crystal	symmetry	system	functional	remark	calculated maximum bandgap in the neighbourhood of the Fermi energy [eV]
magnesium scandium niobium oxide Mg<sub>2</sub>ScNbO<sub>6</sub>	R3	substitutional phosphorus impurity at the oxygen site (P<sub>O</sub>) (site 1 of 2), substitution level 1/24	AM05	doubtful	1.300